Simulation summary

According to r2SCAN+rVV10, WMoTe2S2 (Pmn21) has a net moment of 0.00 μB/formula unit. According to r²SCAN, Ag2 F8 Rh1 (C2/m) (remark: other calculations of this phase find no net moment) has a total magnetic moment per formula unit of 1.52 μB. According to r2SCAN+rVV10, Se5 Zr2 (Pmmn) has a net magnetic moment of 0.00 μB/formula unit. According to r²SCAN, C1 N2 Nb4 (I4/mmm) has a total spin moment of 0.00 μB per formula unit. At the HSE level, CuPt-ordered GaAlAs₂ shows a net moment of 0.00 μB/formula unit. At the r2SCAN+U level, Cs2 Cu3 F12 Pd1 (R3̄m) shows a total magnetic moment of 0.00 μB/formula unit. At the rev-vdW-DF2 level, Re1 Te2 (P3̄m1) (remark: another spin order may be lower) shows a net magnetic moment of 1.03 μB per formula unit. According to vdW-DF-cx, Co6 Cu1 Ta1 (P4/mmm) (remark: another spin order may be lower) has a net magnetic moment per f.u. of 7.22 μB. According to r²SCAN, Co1 N2 W1 (R3m) has a total spin moment per formula unit of 0.00 μB. According to GGA-PBEsol, Au5 Co1 Fe3 Ni1 (Pm) (remark: another spin order may be lower) has a magnetic moment of 11.13 μB/formula unit. According to r²SCAN, K2CuNbS4 (Fddd) has a magnetic moment of 0.00 μB per formula unit. At the r²SCAN level, Ba2 Hf1 O6 Ti1 (P4mm) shows a total magnetic moment of 0.00 μB/formula unit. At the AM05 level, TaCr2AlC2 (P63/mmc) (remark: other calculations of this phase find no net moment) shows a magnetic moment of 2.74 μB/formula unit. At the HSE06+D3 level, In1 S4 Ta1 (P2/c) shows a total spin moment of 0.00 μB per formula unit. At the GGA-PBEsol level, Cd1 Ni3 (I4/mmm) (remark: another spin order may be lower) shows a net magnetic moment of 0.95 μB per formula unit. At the r²SCAN level, Al1 Ca2 Cr1 O5 (Ima2) shows a net magnetic moment per f.u. of 0.00 μB. According to r2SCAN+U, Hf1 O4 V1 (C2/m) (remark: the magnetic order is undecided) has a net magnetic moment of 1.00 μB per formula unit. According to r²SCAN, TaMn3B4O12 (R32) (remark: another spin order may be lower) has a total spin moment of 14.0 μB per formula unit. According to GGA-PBE, Na3 S4 Ta1 (I4̄3m) has a net moment of 0.00 μB/formula unit. At the HSE level, Sr4Fe4O11 (Cmmm) (remark: other calculations of this phase find no net moment) shows a magnetic moment per formula unit of 18.00 μB. At the r²SCAN level, FeCo5Ge3 (P63/mcm) shows a net magnetic moment of 4.5 μB/formula unit. According to r2SCANh, Be3 Mn4 O12 S1 Si3 (P4̄3n) (remark: in its own antiferromagnetic order) has a net magnetic moment of 0.00 μB per formula unit. According to HSE, β-Mn2V2O7 (C2/m) has a total magnetic moment of 10.00 μB/formula unit. At the r2SCAN+U level, Bi3 Mn2 O7 (P2₁) shows a total magnetic moment per formula unit of 0.00 μB. According to SOGGA11, Fe2 Mg1 O9 Sr3 (P3̄m1) has a magnetic moment of 0.00 μB per formula unit. At the r2SCAN+rVV10 level, Ge6 Si1 (R3̄) shows a total magnetic moment of 0.00 μB/formula unit. According to r2SCAN+rVV10, As3 Cd2 Ge2 P1 (C2) has a total magnetic moment of 0.00 μB per formula unit. At the r²SCAN level, Ac5 Os1 S4 (I4/m) shows a magnetic moment of 1.8 μB per formula unit. According to HSEsol, Be3 Co1 O4 (Amm2) (remark: not the ground state) has a net magnetic moment of 3.00 μB/formula unit. According to r²SCAN, N3 Sc2 V1 (C2/m) has a net magnetic moment of 0.00 μB per formula unit. According to GGA-PBE, Cr2 Hf1 N6 Zr3 (P6̄2m) (remark: another spin order may be lower) has a total magnetic moment of 2.47 μB/formula unit. According to GGA-PBE, TiMo8Pt (P4mm) has a net moment of 0.00 μB/formula unit.